DFT results

1. TlLuTe₂ (space group R3̄m), calculated at 300 K: r2SCAN+rVV10 lattice thermal conductivity 1.3 W/(m K), lattice thermal conductivity κl in the absence of isotopic disorder 1.3 W/(m K), lattice thermal conductivity of a polycrystal with 100 nm grains 1.0 W/(m K), thermal diffusivity α (lattice only) 1.1 mm²/s, isochoric heat capacity per unit volume 1.24 MJ/(m³ K), heat-capacity-weighted anharmonic linewidth (% of frequency) 2.9